Mg₆NiRh₂ (P4₂/mnm); r²SCAN; resistivity times mean free path along worst axis: 13.4 ×10⁻¹⁶ Ω m²
Hf₂S (dihafnium sulfide) (P-3m1), (0001) face, terminated by a half layer of S over Hf; r²SCAN; tensile surface stress averaged over directions: 2.6 N/m
CoPd₄Zn₅ (P4/mmm); r²SCAN; nearest neighbours (Co–Zn): 2.51 Å; nearest neighbours (Pd–Zn): 2.60 Å
Ba2LaPd4Sn3 (P-4m2); r²SCAN; plasma frequency: 2.88 eV; rms Fermi velocity: 3.91 ×10⁵ m/s; resistivity times mean free path: 25.3 ×10⁻¹⁶ Ω m²; lowest plasma frequency: 1.45 eV; highest plasma frequency: 3.38 eV; resistivity times mean free path along best axis: 18.3 ×10⁻¹⁶ Ω m²